Simulation summary

When Na₂Au₂Zn in I4/mmm (wavelength: 633, thickness: 10) is calculated with PBEsol, for the best-conducting or the mean polarisation, the energy of the first plasmon for the polarisation of highest conductivity or averaged over polarisations is 9.21 eV.
We ran r2SCAN+rVV10, for the best-conducting or the mean polarisation on Ca2In13Sb in P4/mmm and found that its energy of the first plasmon for the polarisation of highest conductivity or averaged over polarisations is 11.73 eV.
We ran PBEsol, for the best-conducting or the mean polarisation on Be₁₂SiB₆ in P3m1 (wavelength: 633, thickness: 10) and found that its energy of the first plasmon for the polarisation of highest conductivity or averaged over polarisations is 1.84 eV.
We ran r2SCAN, for the best-conducting or the mean polarisation on ScTiN₂ in R3̄m (wavelength: 633, thickness: 10) and found that its energy of the first plasmon for the polarisation of highest conductivity or averaged over polarisations is 1.98 eV.